Computed values

r2SCAN+rVV10 with HSE06 band edges run on C19H13BrO3S (#2), Cl_{O}, Wyckoff 2i, x = 0.25, y = 0.84, z = 0.4, at equilibrium with the decomposition phases finished: defect formation energy E^f for a mid-gap Fermi level = 1.56 eV
r2SCAN+rVV10 with HSE06 band edges run on HfSnS3 (#62), In_{Sn}, under the most favorable growth conditions for the defect finished: defect formation energy E^f for a mid-gap Fermi level = 0.80 eV
r2SCAN with HSE06 band edges run on CsPbAsO4 (P21/m), Tl on Pb's site, in the growth that favours it most finished: defect formation energy E^f for a mid-gap Fermi level = 0.15 eV
r2SCAN+rVV10 with HSE06 band edges run on ordered ZnTe0.5Se0.5 (#160), V_{Zn}, 3a site (0, 0, 0.49), most favorable growth conditions for the defect finished: defect formation energy E^f for a mid-gap Fermi level = 0.82 eV